First-principles data

Q: What does HSE06 give for the cesium copper bromide Cs3CuBr5 in #72?
A: The max. abs. magnetic moment per Cu atom (within atomic spheres) is 0.63 Bohr magnetons.

Q: What does HSE06 give for the strontium nickel rhodium oxide Sr3NiRhO6 in #167?
A: The max. abs. magnetic moment per Ni atom (within atomic spheres) is 1.69 Bohr magnetons and the max. abs. magnetic moment per Rh atom (within atomic spheres) is 0.57 Bohr magnetons.

Task: estimate the HSE06 result for the samarium uranium oxide SmUO4 in #166 (remark: 4f moments left out).
Answer: max. abs. magnetic moment per U atom (within atomic spheres) 0.86 Bohr magnetons

Q: What does HSE06 give for CsHg(SO4)2 in #147?
A: The max. abs. magnetic moment per O atom (within atomic spheres) is 0.12 Bohr magnetons and the max. abs. magnetic moment per Hg atom (within atomic spheres) is 0.10 Bohr magnetons.

Q: What does HSE06 give for the lithium cerium indium chloride LiCeIn2Cl6 in #12?
A: The max. abs. magnetic moment per Ce atom (within atomic spheres) is 0.98 Bohr magnetons.

Q: What does HSE06 give for W2O5 (tungsten pentoxide) in #65?
A: The max. abs. magnetic moment per W atom (within atomic spheres) is 0.31 Bohr magnetons and the max. abs. magnetic moment per O atom (within atomic spheres) is 0.10 Bohr magnetons.

Q: What does HSE06 give for CoCO3 in Cmcm?
A: The max. abs. magnetic moment per Co atom (within atomic spheres) is 2.65 Bohr magnetons.

Q: What does HSE06 give for the cesium iron fluoride Cs3FeF6 in #225?
A: The max. abs. magnetic moment per Fe atom (within atomic spheres) is 4.13 Bohr magnetons.